- LaCuOSe in P4/nmm: MS0 cell volume 143.4 Å³, number of atoms in the cell 8
- Zr2HCl6 in Amm2, #38: optB86b-vdW unit cell volume (18 atoms) 435.2 Å³
- radium strontium selenide (RaSrSe2) in R-3m, #166: optB88-vdW unit cell volume (hexagonal axes, 12 atoms) 419.9 Å³
- TaTi2C2N in P-3m1, #164: PET-OMat-S (machine-learned potential) cell volume (6 atoms) 62.31 Å³
- GeTe2 in I4/mcm, #140: r²SCAN+rVV10 unit-cell volume (12 atoms) 332.5 Å³
- thorium nickel indium germanide (Th4Ni2InGe4) in C2/m, #12: r²SCAN cell volume (22 atoms) 480.7 Å³
- Y3MgPt8 intermetallic in R3m, #160: r²SCAN volume of the unit cell (hexagonal axes) 659.2 Å³, number of formula units Z 3
- ZnGa2Se3Te in P1, #1: PET-OMAD-S (machine-learned potential) unit cell volume 175.5 Å³, number of atoms in the cell 7, volume per atom 25.07 Å³
- BaAlBO4 in F-43m, #216: r²SCAN volume of the conventional unit cell 394.8 Å³, number of formula units Z 4
- CsCl-type LiAu in Pm-3m: LAK unit cell volume 33.11 Å³, number of atoms in the cell 2, volume per atom 16.56 Å³
- gallium selenide (GaSe) in Cm, #8: PET-OMat-S+D3(BJ) (machine-learned potential) volume of the conventional unit cell (8 atoms) 195.8 Å³, volume per atom 24.48 Å³
- strontium lutetium oxide (Sr2Lu2O5) in Cmcm, #63: r²SCANh unit cell volume 532.8 Å³, number of atoms in the cell 36